Computed values

Calculations on CB electrons in RbNaO (P4/nmm) with HSE06 with spin–orbit coupling yield a thermopower S with 1e+18 carriers/cm³ at 900 K of -499 uV/K, a thermopower S with 1e+19 carriers/cm³ at 900 K of -304 uV/K and a thermopower S with 1e+20 carriers/cm³ at 900 K of -129 uV/K. With HSEsol+SOC, we obtain for Ca2PdAu (Amm2) a density of electronic states g(E) within roughly 0.2 eV on either side of the Fermi level of 0.363 states/eV per atom and a mean carrier speed at the Fermi energy of 6.123 10⁵ m/s. Calculations on MgIn5Se8 (F-43m) with r²SCAN+rVV10 yield an ε_2 at 3 eV excluding the intraband (Drude) term of 3.1 and an ε_2 at 5 eV excluding the intraband (Drude) term of 10. Calculations on Mg2CdZnO4 (P3m1) (+2.4% (0001) biaxial strain) with DFT (r2SCAN) (remark: doubtful) yield a mean clamped-ion dielectric constant of 3.781 and a n_avg (long-wavelength limit, mean over directions) of 1.945. With DFT (r2SCAN), we obtain for a (100)-oriented surface of ScCu4In (F-43m) (top layer half a layer of Sc, then 2 Cu) an E_surf of 1.7 J/m2. Calculations on W on In's site next to interstitial H in InGaZnO4 (P2/m) (an ordered alloy) with DFT (r2SCAN) yield a (3+/2+) charge transition level above the VBM of 1.56 eV. With DFT-PBEsol, we obtain for BePb4S3Se2 (I4/mmm) a m_e* of 0.55 m0. Calculations on RbCuIrBr6 (C2) with r²SCAN+rVV10 yield an E_above_hull of 66 meV/atom, a cohesive energy (E_coh) of 3.08 eV atom⁻¹, a D_calc of 4.82 g/cm³ and a formation energy E_f calculated with spin–orbit coupling (SOC) of -0.701 eV atom⁻¹. Calculations on C12H13N3O4S (P-1) with r²SCAN+rVV10 yield an E_above_hull of 320 meV/atom, a cohesive energy (E_coh) of 4.77 eV atom⁻¹ and a D_calc of 1.57 g/cm³. With r²SCAN shifted to the HSE06 gap, we obtain for Cu2PdF8 (P21/c) an index of refraction at 29° to the a-axis for a wavelength of 589 nm of 2.02, a b-axis refractive index at 589 nm of 2.07 and a n(589 nm) at 54° from c of 2.18. Calculations on Sr4Mo3O10 (I4/mmm) with r²SCAN+rVV10 yield a D_calc of 5.92 g/cm³, an E_compound − E_competing phases of -4 meV/atom, a cohesive energy (E_coh) of 5.94 eV atom⁻¹ and an electronic density of states at the Fermi level N(E_F) of 0.24 per eV per atom. Calculations on Mg8CuAg2 (C2/m) with DFT (r2SCAN) yield a L* (CIELAB colour) of 92, an a* value of 1, a b* value of 0.00 and a C* of 1. With r²SCAN+rVV10, we obtain for Rb3La2NpS6 (C2/m) an electron density-of-states effective mass of 1.4 m0, an electron effective density of states (Nc) at room temperature of 4.3e+19 per cm³, a ΔE to next CB (same spin) of 0.23 eV, a m_h of 29 m0, a hole DOS mass m_dh of 13 m0 and a valence-band effective DOS at room temperature of 1.2e+21 per cm³. With DFT (r2SCAN), we obtain for a W5Si3 contact on Si(111) an interfacial energy σ of 1.38 J/m2. With DFT (r2SCAN), we obtain for ZrTiMo14 (Cmmm) a volume per atom of 16 A^3/atom. Calculations on monoclinic As2Te3(201) with a zinc-blende ZnTe(110) overlayer with r²SCAN+rVV10 yield a work of separation of 0.221 J/m2, a minimum interfacial distance of 2.84 Å and an interface dipole potential step ΔV of 0.341 eV. Calculations on Pb3Sn3S4Se2 (P3m1) (-2% uniaxial strain along [11-20]) with DFT (r2SCAN) (remark: doubtful: the cells may differ in a second way, such as a distortion that only some of them made, so their differences needn't come from the stated change) yield a strain energy per atom of 0.431 meV/atom. Calculations on YNiP (P63/mmc) with DFT (r2SCAN) yield a root-mean-square displacement of yttrium along the c axis at 298 K of 0.073 Å, an Y RMS displacement ⊥ c at 298 K of 0.073 Å, a root-mean-square displacement of nickel along the c axis at 298 K of 0.088 Å, a Ni RMS displacement ⊥ c at 298 K of 0.068 Å, a root-mean-square displacement of phosphorus along the c axis at 298 K of 0.081 Å and a P RMS displacement ⊥ c at 298 K of 0.066 Å. With DFT (r2SCAN), we obtain for Fe2Ni5Pt4 (C2/m) a Fe spin moment magnitude (with SOC) of 3.27 μ_B, a Ni spin moment magnitude (with SOC) of 0.85 μ_B, a Pt spin moment magnitude (with SOC) of 0.30 μ_B and a total spin moment (SOC included) of 11.35 μB per formula unit. Calculations on V5MnFe6 (Cmmm) with DFT (r2SCAN) yield an ω_p of 3.74 eV, a √⟨v_F²⟩ of 3.14 ×10⁵ m/s, a figure of merit ρ_0λ of 11.9 ×10⁻¹⁶ Ω m², a lowest free-carrier plasma energy of 3.63 eV, a Drude plasma energy (maximum over directions) of 3.84 eV and an electrical resistivity times electron mean free path (ρ·λ) for transport along the best axis of 11.2 ×10⁻¹⁶ Ω m². With PET-OMat-S (machine-learned potential), we obtain for CoAu6Al (P4/mmm) (remark: not the ground state) a K_0 of 131 GPa. With DFT (r2SCAN), we obtain for Ca3PdAu8 (R3m) a Pd 4d orbital occupancy per atom of 9.7, a centroid of the occupied Pd 4d PDOS (E_F = 0) of -1.81 eV, an Au 5d orbital occupancy per atom of 9.8 and a centroid of the occupied Au 5d PDOS (E_F = 0) of -4.88 eV. Calculations on p-type conduction in Mg2HgCdSe4 (I-42m) with r²SCAN with spin–orbit coupling yield a peak τ-scaled power factor σS²/τ at room temperature of 8.7 ×10¹⁰ W/(m K² s), a peak τ-scaled power factor σS²/τ at 600 K of 30 ×10¹⁰ W/(m K² s) and a peak τ-scaled power factor σS²/τ at 900 K of 49 ×10¹⁰ W/(m K² s). Calculations on SnNb(PO4)3 (R3c) with DFT (r2SCAN) yield a VB1–VB2 splitting of 0.04 eV.